Simulation summary

[r2SCAN+rVV10] yttrium magnesium antimonide Y2MgSb4 (No. 115): calculated energy gap including spin-orbit interaction = 0.00 eV
[DFT-r2SCAN] BiPt2Te3 (P-3m1): width of the photon-energy interval showing hyperbolic behaviour = 0.00 eV, chroma √(a*² + b*²) = 1.8, lightness L* = 79, a* = 1, colour coordinate b* = -2, lowest plasma energy ħω_p over all polarisations = 3.70 eV
[DFT-r2SCAN] intermetallic HfNiRhPt (No. 47): magnetic polarization J = 0.13 T, spin polarization at the Fermi level = -64 %
[DFT-HSE06] cobalt gallium rhodium oxide CoGaRhO4 (No. 91): max abs(m) in Co atomic spheres = 2.53 μ_B
[MVS] wurtzite AlP (No. 186): calculated band-gap energy = 2.6 eV; vs lab value: AlP (F-43m): band gap 2.5 eV (0 K)
[r2SCAN+rVV10] Ba2PdAuSb2 (P-6m2): magnitude of CQ(Pd) = 93.8 MHz, highest Pd NQR frequency = 28.2 MHz
[DFT-r2SCAN] hafnium titanium oxide Hf7TiO16 (No. 1), T = 300 K: lattice thermal conductivity (κl) along [100] = 4.8 W/(m K), κ_lat (b axis) = 4.9 W/(m K), phonon thermal conductivity parallel to c = 4.3 W/(m K)
[r2SCAN+rVV10] orthorhombic SiSe2, T = 300 K: median mean free path of heat carriers = 20 nm, κ-weighted median phonon speed = 3.5 km/s, thermal-conductivity-weighted median phonon lifetime = 6.1 ps